{"formula": "monoclinic La3Hg2Sn4", "sg": "C2/m, monoclinic", "xc": "r2SCAN+rVV10", "volume of the conventional unit cell [Å³]": 523.3, "number of atoms in the cell": 18}
{"formula": "rhombohedral Mg2BeCd2Te5", "sg": "R3m, rhombohedral", "xc": "GGA-PBE", "unit cell volume (hexagonal axes, 30 atoms) [Å³]": 983.1, "volume per atom [Å³]": 32.77}
{"formula": "V4MoO13", "sg": "Pmm2", "xc": "r²SCAN", "unit-cell volume (18 atoms) [Å³]": 235.8, "volume per atom [Å³]": 13.10}
{"formula": "monoclinic Pt2PdNiSi4", "sg": "Pm, monoclinic", "xc": "PET-OMat-S (machine-learned potential)", "unit-cell volume [Å³]": 116.0, "number of atoms in the cell": 8}
{"formula": "orthorhombic Co2NiPt2CuAl6", "sg": "Pmm2, orthorhombic", "xc": "GGA-PBEsol", "volume of the conventional unit cell (Z = 1) [Å³]": 152.4, "volume per atom [Å³]": 12.70}
{"formula": "zinc-blende ZnS", "sg": "F-43m, cubic", "xc": "GGA-PBE", "volume of the unit cell [Å³]": 161.6, "number of atoms in the cell": 8, "volume per atom [Å³]": 20.20}
{"formula": "cubic NiSb3", "sg": "Im-3, cubic", "xc": "r²SCAN", "unit cell volume [Å³]": 775.2, "number of formula units Z": 8, "volume per atom [Å³]": 24.23}
{"formula": "BaSr2Zn4", "sg": "Immm", "xc": "r²SCAN", "unit-cell volume (14 atoms) [Å³]": 421.5}
{"formula": "rhombohedral Cu2SnGeO6", "sg": "R3, rhombohedral", "xc": "PET-OMat-S (machine-learned potential)", "unit-cell volume (hexagonal axes, 30 atoms) [Å³]": 321.1}
{"formula": "B2 PtAl", "sg": "Pm-3m, cubic", "xc": "WC", "cell volume (2 atoms) [Å³]": 28.81}
{"formula": "cubic Ru7Al", "sg": "Fm-3m, cubic", "xc": "optB86b-vdW", "unit-cell volume (Z = 4) [Å³]": 437.2}
{"formula": "tetragonal SrPtSn2Si", "sg": "I4mm, tetragonal", "xc": "GGA-PBEsol", "cell volume (Z = 2) [Å³]": 229.5}
{"formula": "monoclinic Mg5S2SeTe2", "sg": "Cm, monoclinic", "xc": "r²SCAN", "unit cell volume (20 atoms) [Å³]": 547.4, "volume per atom [Å³]": 27.37}
{"formula": "tetragonal Y2TiNbGe2", "sg": "P-4m2, tetragonal", "xc": "r²SCAN", "unit cell volume [Å³]": 126.4, "number of atoms in the cell": 6}
{"formula": "triclinic CaCu3HfTc3O12", "sg": "P1, triclinic", "xc": "r2SCAN+U", "volume of the conventional unit cell [Å³]": 230.6, "number of formula units Z": 1}
{"formula": "Sc2CO", "sg": "R-3m", "xc": "MACE-MPA-0 (machine-learned potential)", "cell volume V (hexagonal axes) [Å³]": 327.1, "number of atoms in the cell": 24}